| compound | symmetry | functional | direction-averaged CLTE at 300 K [10⁻⁶/K] | Grüneisen constant γ at 300 K | Cp at 300 K [J/(mol K)] | S(298.15 K) [J/(mol K)] |
|---|---|---|---|---|---|---|
| HfGeS | P4/nmm | PBEsol | 8.975 | 1.653 | 70.20 | 88.80 |